Task: estimate the r²SCAN result for tetragonal ordered NaLiSe₀.₅S₀.₅ in No. 99.
Answer: distance to the next valence band 0.00 eV

Task: estimate the r²SCAN+rVV10 result for rhombohedral PaHTeS in No. 160.
Answer: distance to the next valence band 0.17 eV

Task: estimate the r²SCAN+rVV10 result for BaTbAgS3 in C2/m.
Answer: distance to the next valence band 0.47 eV

Task: estimate the r²SCAN result for monoclinic KSF₅ in No. 9.
Answer: distance to the next valence band 0.00 eV

Q: What does r²SCAN+rVV10 give for monoclinic cesium promethium magnesium telluride CsPmMgTe₃ in No. 11?
A: The distance to the next valence band is 0.00 eV.

Task: estimate the r²SCAN result for orthorhombic barium beryllium sulfide BaBeS₂ in No. 40.
Answer: distance to the next valence band 0.36 eV

Task: estimate the r²SCAN result for tetragonal ordered Ba₀.₅Sr₀.₅F₂ in No. 141.
Answer: distance to the next valence band 0.00 eV

Q: What does r²SCAN+rVV10 give for cubic calcium lanthanum arsenide Ca₃LaAs₃ in No. 198?
A: The distance to the next valence band is 0.00 eV.

Task: estimate the r²SCAN+rVV10 result for hexagonal ordered InTe₀.₅Se₀.₅ in No. 187.
Answer: distance to the next valence band 0.42 eV

Task: estimate the r²SCAN+rVV10 result for trigonal thallium calcium thulium bromide TlCaTmBr₆ in No. 163.
Answer: distance to the next valence band 0.40 eV

Task: estimate the r²SCAN+rVV10 result for monoclinic C₁₂H₉I₂N₃Pb in No. 9.
Answer: distance to the next valence band 0.11 eV

Q: What does r²SCAN+rVV10 give for triclinic C₁₄H₆Br₂O₂ in No. 2?
A: The distance to the next valence band is 0.11 eV.

Q: What does r²SCAN give for monoclinic Cd₂VO₃(PO₄) in No. 8?
A: The distance to the next valence band is 0.23 eV.

Q: What does r²SCAN+rVV10 give for tetragonal ordered CsCdAs₀.₅P₀.₅ in No. 99?
A: The distance to the next valence band is 0.00 eV.

Task: estimate the r²SCAN+rVV10 result for orthorhombic strontium iodide in No. 61.
Answer: distance to the next valence band 0.00 eV

Q: What does r²SCAN give for trigonal RbGa(SeO₄)₂ in No. 147?
A: The distance to the next valence band is 0.00 eV.

Q: What does r²SCAN give for Rb2Ni3Se4 in Fddd?
A: The distance to the next valence band is 0.00 eV.

Q: What does r²SCAN+rVV10 give for monoclinic barium tantalum sulfide BaTa₂S₆ in No. 12?
A: The distance to the next valence band is 0.56 eV.

Task: estimate the r²SCAN+rVV10 result for triclinic C₂₄H₁₀Cr₂F₄O₁₀P₂ in No. 2.
Answer: distance to the next valence band 0.00 eV

Task: estimate the r²SCAN+rVV10 result for orthorhombic ordered Cs₀.₂₅K₀.₅Li₀.₂₅Cl in No. 63.
Answer: distance to the next valence band 0.00 eV

Q: What does r²SCAN give for tetragonal Hf₂ON₂ in No. 139?
A: The distance to the next valence band is 1.37 eV.

Q: What does r²SCAN+rVV10 give for monoclinic cesium cerium yttrium sulfide Cs₂CeY₂S₆ in No. 12?
A: The distance to the next valence band is 0.00 eV.

Task: estimate the r²SCAN result for rhombohedral Mg₃SeO₆ in No. 148.
Answer: distance to the next valence band 0.12 eV

Task: estimate the r²SCAN result for orthorhombic La₄O₄Te₃ in No. 38.
Answer: distance to the next valence band 0.00 eV

Task: estimate the r²SCAN+rVV10 result for monoclinic C₁₅H₁₃NO in No. 9.
Answer: distance to the next valence band 0.00 eV

Task: estimate the r²SCAN+rVV10 result for orthorhombic barium scandium telluride BaSc₂Te₄ in No. 62.
Answer: distance to the next valence band 0.10 eV

Q: What does r²SCAN+rVV10 give for monoclinic potassium strontium actinium sulfide KSr₂AcS₄ in No. 10?
A: The distance to the next valence band is 0.00 eV.

Task: estimate the r²SCAN+rVV10 result for tetragonal sodium zinc indium telluride NaZn₂InTe₄ in No. 121.
Answer: distance to the next valence band 0.00 eV

Q: What does r²SCAN+rVV10 give for Cs2TiI6 in Fm-3m?
A: The distance to the next valence band is 0.00 eV.

Q: What does r²SCAN give for BiAsO4 in I41/amd?
A: The distance to the next valence band is 0.00 eV.

Q: What does r²SCAN give for Na2CdSi2S6 in Cc?
A: The distance to the next valence band is 0.00 eV.

Q: What does r²SCAN give for phenakite-type Be₂GeO₄?
A: The distance to the next valence band is 0.00 eV.